Computed values

r2SCAN+rVV10 run on LaZnCl5 (C2/c) finished: mean Bader charge (La) = 2.15 e, mean Bader charge (Zn) = 1.20 e, mean Bader charge (Cl) = -0.67 e
DFT-r2SCAN run on BaGa4Al3 (P4/mmm) finished: mean Bader charge (Ba) = 1.20 e, mean Bader charge (Ga) = -0.81 e, mean Bader charge (Al) = 0.68 e